Computed values

r²SCAN predicts that Hf2Ir6B (Fm-3m) has a unit-cell volume (36 atoms) of 520.9 Å³.
r2SCAN+U predicts that GdMn3V4O12 (Im-3) has a unit-cell volume (40 atoms) of 412.8 Å³.
r²SCAN gives KSn2I5 (I4/mcm) a unit-cell volume (Z = 4) of 1284 Å³ and a volume per atom of 40.13 Å³.
GGA-PBEsol gives Nb7CrN8 (P-3m1) a unit-cell volume of 164.8 Å³, a number of formula units Z of 1 and a volume per atom of 10.30 Å³.